First-principles data

| Crystal | Space group | Theory | Result |
|---|---|---|---|
| Zr3Ti3GaBiSb | P-6 | DFT (PBEsol) | cell volume (Z = 1) 177.8 Å³ |
| cesium silver arsenide (Cs3Ag3As2) | R-3m | DFT (PBEsol) | unit cell volume (hexagonal axes, 24 atoms) 761.9 Å³; volume per atom 31.75 Å³ |
| scheelite-type NaO4I | - | MACE-MPA-0 (machine-learned potential) | unit cell volume (24 atoms) 383.5 Å³; volume per atom 15.98 Å³ |
| potassium calcium bromide (K4CaBr6) | R-3c | r2SCAN+rVV10 | volume of the conventional unit cell (hexagonal axes) 2200 Å³; number of formula units Z 6; volume per atom 33.34 Å³ |